Computed values

Ge3As2P [C2/m] by r²SCAN+rVV10 -> in-plane electron mass 0.34 m_e, electron effective mass mn* (density of states) 0.81 m_e, electron effective density of states (Nc) at 300 K 1.8e+19 cm^-3, energy difference between the first and second conduction bands 0.11 eV, mh* 0.36 m_e, in-plane mh* 0.63 m_e